First-principles data

formula	space group	case	theory	remark	E_form [eV/atom]
Na2TlBiI6	R3, #146	-	r2SCAN+rVV10	-	-0.91
HgCd2BeTe4	Pmc2_1, #26	-	r2SCAN+rVV10	-	-0.40
GdCoAl2	Cmmm, #65	-	MACE-MPA-0 (machine-learned potential)	-	-0.47
Sn3Ge4C3	Cm, #8	-	HSE	-	0.60
TiCu2Zn4	Cmmm, #65	-	r²SCAN	-	-0.09
Na6CuS4	P63mc	-	r²SCAN	-	-1.08
PbYF7	P21	-	r²SCAN	-	-3.15
Ba2BiNbO6	C2/m, #12	-	r²SCAN	-	-2.69
Cr3PdPt12	P4/mmm, #123	-	r²SCAN	-	-0.27
PbBAsS4	P2_1, #4	-	r2SCAN+rVV10	-	-0.45
EuHgGe	Imm2, #44	-	PBE+U	-	-0.46
Ag6AsPSe8	Pm, #6	-	PET-MAD-S 1.6 (machine-learned potential)	-	-0.14
Y2TiRh3	P4/mmm	-	r2SCAN+SOC	-	-0.81
MgHfCoRh	F-43m, #216	-	r²SCAN	-	-0.50
La4Mg3Ag	P4/mmm	-	r²SCAN	-	-0.16
ZrCo4In	F-43m, #216	-	r²SCAN	-	-0.17
KTmMo2O8	Pbcn, #60	-	HSE	-	-2.46
Fe2InO4	C2/m, #12	-	r2SCAN+U	-	-1.67
Sc3As2Se	Immm, #71	-	GGA-PBEsol	-	-1.56
BiSbSe3	Cm, #8	-	GGA-PBEsol	-	-0.28
Ag2SbSe3	Pnma, #62	-	r2SCAN+rVV10	-	-0.17
SnTaS2	P6_3/mmc, #194	-	GGA-PBEsol	-	-0.94
Li6Cu5AuAs2OCl2	P4/mmm, #123	spin polarisation off	r²SCAN	-	-0.97
Ti2W2C3	I4/mmm	-	MS-B86bl	doubtful: it includes the strain energy of another functional's geometry	-0.35